Computed values

Compound & Symmetry & Case & Method & Remark & Result \\
\hline
high-temperature monoclinic BiPO$_4$ & - & Zr-on-Bi substitution (Zr$_{\mathrm{Bi}}$) & DFT-HSE06 & - & (0/+) CTL above the VBM 3.58 eV; (0/+) CTL below the CBM 1.71 eV; (−/0) CTL above the VBM 4.55 eV; (−/0) CTL below the CBM 0.73 eV \\
gamma-Si$_3$N$_4$ & Fd$\bar{3}$m, No. 227 & N antisite on the Si site (N$_{\mathrm{Si}}$), site at 0.12 0.12 0.12, multiplicity 8, Wyckoff letter a & DFT-HSE06 & further charges may be stable & (0/+) CTL above the VBM 1.79 eV; (0/+) CTL below the CBM 2.97 eV; (−/0) CTL above the VBM 2.25 eV; (−/0) CTL below the CBM 2.50 eV; (2−/−) CTL above the VBM 3.53 eV; (2−/−) CTL below the CBM 1.22 eV \\
MgZn3O4 & Cm & Al on Zn's site, site 2a at 0.75 0 0.41 & r²SCAN with HSE06 band edges & further charges may be stable & (0/+) CTL above the VBM 3.02 eV; (0/+) CTL below the CBM 0.05 eV \\
rhombohedral ordered Ga$_{1.5}$Al$_{0.5}$O$_3$ & R$\bar{3}$, No. 148 & vacant O site (Va$_{\mathrm{O}}$), 18f site at (0.01, 0.7, 0.12) & r²SCAN with HSE06 band edges & further charges may be stable & (0/2+) CTL above the VBM 3.31 eV; (0/2+) CTL below the CBM 1.96 eV \\
amorphous Sc2O3 & - & interstitial C, mean over sites & DFT-HSE06 & this method failed its lab check; a learned potential made the glass; often metastable & (0/+) CTL above the VBM 3.52 eV; (0/+) CTL below the CBM 1.97 eV \\
MgScGaO4 & Imma & Al on Mg's site & DFT-HSE06 & - & (0/+) CTL above the VBM 4.73 eV; (0/+) CTL below the CBM 0.04 eV \\
orthorhombic PbO & - & vacant O site (Va$_{\mathrm{O}}$) & DFT-HSE06 & further charges may be stable & (0/2+) CTL above the VBM 1.99 eV; (0/2+) CTL below the CBM 0.97 eV \\
tetragonal CuAl$_3$As$_2$Se$_2$ & P$\bar{4}$m2, No. 115 & Mg-on-Al substitution (Mg$_{\mathrm{Al}}$), 2f site at (0.5, 0.5, 0.25) & r²SCAN with HSE06 band edges & - & (−/0) CTL above the VBM 0.14 eV; (−/0) CTL below the CBM 1.89 eV \\
triclinic ZnGa$_3$ON$_3$ & P1, No. 1 & vacant N site (Va$_{\mathrm{N}}$), site at 0.15 0.33 0.44, multiplicity 1, Wyckoff letter a & DD-RSH-CAM & further charges may be stable & (+/3+) CTL above the VBM 0.88 eV; (+/3+) CTL below the CBM 2.33 eV; (0/+) CTL above the VBM 3.18 eV; (0/+) CTL below the CBM 0.03 eV \\
GaAlN2 & Pmc21 & interstitial H & r²SCAN with HSE06 band edges & - & (−/+) CTL above the VBM 3.05 eV; (−/+) CTL below the CBM 1.33 eV \\
Ga3AlSb4 & P-43m & Si on Ga's site & DFT-HSE06 & - & (0/+) CTL above the VBM 1.05 eV; (0/+) CTL below the CBM 0.01 eV \\
orthorhombic BaSiO$_3$ & P2$_1$2$_1$2$_1$, No. 19 & vacant Si site (Va$_{\mathrm{Si}}$) & r²SCAN with HSE06 band edges & - & (2−/−) CTL above the VBM 3.31 eV; (2−/−) CTL below the CBM 3.07 eV; (4−/2−) CTL above the VBM 4.16 eV; (4−/2−) CTL below the CBM 2.22 eV \\